Computed values

compound & symmetry & case & theory & remark & result \\
\hline
Ba2P2TeO9 & P-1 & interstitial O & HSE06 & further charges may be stable & transition level above valence band (0/-2) 2.68 eV; transition level below conduction band (0/-2) 2.48 eV \\
thorium (100) on a tetraindium triselenide (100) substrate & - & - & r2SCAN+rVV10 with HSE06 band edges & this method failed a lab check: a barrier's change between two metals on one substrate & electron barrier -0.19 eV; hole barrier 0.81 eV \\
Cs₂HgCd₃Te₅ & P1̄ & - & r²SCAN & - & shear modulus 7 GPa; Young's modulus 18 GPa \\
Y₆AgS₅ & C2/m & - & r²SCAN & - & elastic constant (C44) 67.1 GPa; elastic constant (C55) 66.8 GPa; elastic constant (C66) 49.1 GPa; elastic constant (C15) -24.1 GPa; elastic constant (C25) 24.6 GPa; elastic constant (C35) 0.2 GPa \\
Y2Ni2Cu2ZnCd & Pc & 2 + 2 superlattice & r²SCAN & - & calculated band gap 0.00 eV \\
Ni4Pt & I4/m & - & r²SCAN & - & states at the Fermi level per eV per atom of its element (Ni 3d) 1.18; states at the Fermi level per eV per atom of its element (Pt 5d) 0.43 \\
HfZrTi2V2Ru2 & P-4m2 & - & r²SCAN & not the ground state; doubtful & volume 16.5 Å³/atom \\
RbBaTaS4 & Pnma & - & r2SCAN+rVV10 & - & elastic constant (C44) 2.9 GPa; elastic constant (C55) 16.9 GPa; elastic constant (C66) 15.6 GPa \\
SrAgSeF & P4/nmm & - & r2SCAN + SOC & - & undoped Seebeck coefficient (900 K) -475 μV/K \\
Cu₃AmTe₃ & R3̄ & - & r²SCAN & - & sizes of spin moments (with spin-orbit coupling, Am) 6.16 μB; net spin moment (with spin-orbit coupling) 6.03 μB per formula unit \\
TaCu3Al2 & P4/mmm & - & HSE06 & doubtful: it includes the strain energy of another functional's geometry & formation energy -0.15 eV/atom \\
TiNiBi & Pmma & - & r2SCAN+rVV10 & - & reflectance (450 nm) 57 %; reflectance (550 nm) 51 %; reflectance (633 nm) 54 %; reflectance (650 nm) 55 % \\
NaCaPuCl₆ & P3̄1c & - & r2SCAN+rVV10 shifted to the HSE06 gap & - & refractive index at long wavelengths 1.65; electronic permittivity 2.72; refractive index at 589 nm 1.67; birefringence at long wavelengths 0.035; birefringence at 589 nm 0.038; Abbe number 53 \\
non-crystalline TeO₂-Li₂O-ZnO (molar ratio 65:15:20) & - & - & r2SCAN+rVV10 & a learned potential made the glass & mean Born charge (Li) 1.13 e; mean Born charge (O) -1.96 e; mean Born charge (Te) 3.74 e; mean Born charge (Zn) 2.29 e \\
Zr3Pd4Bi4 & I-42m & - & r²SCAN & - & calculated least direct gap 1.07 eV \\
Y₂CoNi₃Si₄ & P4̄m2 & - & r²SCAN & - & states at the Fermi level per eV per atom of its element (Y 4d) 0.57; states at the Fermi level per eV per atom of its element (Co 3d) 0.68; states at the Fermi level per eV per atom of its element (Ni 3d) 0.35; states at the Fermi level per eV per atom of its element (Si 3p) 0.27 \\
HfBi & P4/nmm & scheme: MBD-FI, parts: layers & HSE06+TS (on r2SCAN+rVV10's structures) & - & exfoliation energy in HSE06+TS 56.0 meV/Å² \\
TaCoSi & Cmcm & - & mBEEF & - & density of states within about 0.2 eV of the Fermi level 0.533 states/eV per atom \\
InGa₂AlSb₄ & P4̄2m & biaxially strained by +1% in the (001) plane & optB88-vdW & - & energy relative to the unstrained cell 1.227 meV/atom; mean in-plane stress, positive in tension 0.635 GPa \\
RhPd2Ag & P4/mmm & - & r²SCAN & - & site moments (Rh) 1.27 μB; site moments (Pd) 0.37 μB \\
Bi₃AmS₆ & P2₁/m & - & r2SCAN+rVV10 & - & resistivity times mean free path along worst axis 688 ×10⁻¹⁶ Ω m²; spin polarisation of current 100 % \\
C6H12CaO14P2 & P-1 & - & r2SCAN+rVV10 & - & formation energy -1.26 eV/atom \\
C & Fd3̄m & C-vacancy-assisted migration of C-site Sb, diamond-cubic, q=-1 & r²SCAN & r2SCAN's barrier changed by -0.91 eV from the smaller supercell to the larger, so it may not be converged in the cell's size & migration barrier (in all three dimensions) 10.07 eV; top of the highest hop in which the guest moves 10.07 eV \\
Rb₂TlMg₂Br₇ & I4/mmm & - & r2SCAN+rVV10 & - & mean Bader charge (Rb) 0.86 e; mean Bader charge (Tl) 0.77 e; mean Bader charge (Mg) 1.72 e; mean Bader charge (Br) -0.85 e \\
LaFeBN & P4/nmm & - & r²SCAN & - & resistivity times mean free path along worst axis 68.8 ×10⁻¹⁶ Ω m² \\
La₂PtGa₂ & C2/m & - & r²SCAN & - & resistivity times mean free path along worst axis 43.4 ×10⁻¹⁶ Ω m² \\
LaIrO₃ & Pnma & - & r²SCAN & - & highest polar longitudinal frequency 622 cm-1 \\
MgSe & R-3m & - & MVS & - & hole mass (harmonic mean over directions) 0.998 m_e \\
MoWFe₂Pt₄ & P4/mmm & superlattice with a 2 + 2 repeat & r²SCAN & - & formation energy -0.30 eV/atom \\
Cs₂RbRuCl₆ & Fm3̄m & - & HSE06 & - & calculated band gap 2.07 eV \\
Mo₇Ir & I4/mmm & - & r²SCAN & without LO-TO splitting & highest zone-center phonon 255 cm-1 \\
V₄CrPt₅ & P4/mmm & - & r²SCAN & - & formation energy -0.60 eV/atom \\